Crystal	Symmetry	Functional	Remark	Result
beta-CoO₂H	-	r2SCAN+U	has imaginary modes	electronic permittivity 5.36; refractive index 2.32; birefringence 0.214; reflectance below the gap 0.158; electronic polarisability 4.29 Å³ per formula unit; highest polar longitudinal frequency 1856 cm-1
triclinic C₁₂H₁₀CuN₄O₁₁	P1̄	r2SCAN+rVV10	-	formation energy -0.41 eV per atom